DFT results

compound  symmetry  functional  mean radius of the first coordination shell around the magnesium site [angstrom]
Mg₆SeSTe₄  No. 12  HSE06  2.832